{"compound": "HfV3N4", "space_group": "P4/mmm", "system": "on the lattice of HfTi3N4", "method": "GGA-PBE", "remark": "doubtful", "net moment [μB per atom]": 0.18}
{"compound": "TlBa₂IO₆", "space_group": "Fm3̄m", "method": "r²SCAN", "net moment [μB per atom]": 0.00}
{"compound": "KTlAu₂I₄", "space_group": "I422", "method": "r2SCAN+rVV10", "volume [Å³ per atom]": 36.9}
{"compound": "Mo₃P₅", "space_group": "P6̄m2", "method": "r²SCAN", "density [g/cm³]": 5.79, "energy above competing phases [meV/atom]": 10, "cohesive energy [eV/atom]": 4.81, "states at Fermi level [per eV per atom]": 0.13}
{"compound": "La₃RhAu₅", "space_group": "Amm2", "method": "r²SCAN", "density [g/cm³]": 11.50, "energy above competing phases [meV/atom]": 34, "cohesive energy [eV/atom]": 4.64, "states at Fermi level [per eV per atom]": 0.60}
{"compound": "Cs₂Hg₃S₄", "space_group": "Ibam", "method": "r2SCAN+rVV10", "density [g/cm³]": 6.33, "energy above competing phases [meV/atom]": -40, "cohesive energy [eV/atom]": 2.54}
{"compound": "scheelite CaCrO₄", "method": "r²SCAN", "Fröhlich coupling α of the electrons": 4.52, "binding of the electrons' large polaron [meV]": 250.5, "Fröhlich coupling α of the holes": 5.88, "mean energy of the longitudinal polar phonons [meV]": 52, "electronic permittivity behind the polarons": 3.88, "static permittivity behind the polarons": 11.8}
{"compound": "AlB2-type ZrB2", "space_group": "P6/mmm", "system": "at 2.5 GPa", "method": "r²SCAN", "resistivity from phonons at 300 K (in the basal plane) [μΩ cm]": 4.673, "resistivity from phonons at 300 K (along c) [μΩ cm]": 5.712, "electron-phonon coupling constant λ": 0.125, "electrons' mean free path at 300 K [nm]": 48.87, "lab value": "ZrB2 (P6/mmm) at ambient pressure: resistivity 9.2 μΩ cm (298 K)"}
{"compound": "ScPdAl", "space_group": "Pnma", "method": "r²SCAN", "bulk modulus [GPa]": 116}
{"compound": "Sr₂BN₂Br", "space_group": "R3̄m", "method": "r²SCAN", "energy of formation [eV per atom]": -1.61}
{"compound": "Ni₆InSn", "space_group": "P6̄m2", "method": "PBEsol+Gutzwiller", "mass enhancement by the Gutzwiller approximation": 1.17, "electronic heat capacity coefficient γ by the Gutzwiller approximation, per formula unit [mJ/(mol K²)]": 10.5, "root-mean-square local moment along one axis by the Gutzwiller approximation, on the most magnetic site [μB]": 1.09}
{"compound": "B4 ZnO", "system": "+0.75% biaxial strain in the (0001) plane", "method": "LDA", "mean electron mass [electron masses]": 0.17, "lab value": "unstrained ZnO (wurtzite, P63mc): electron mass 0.24 m_e"}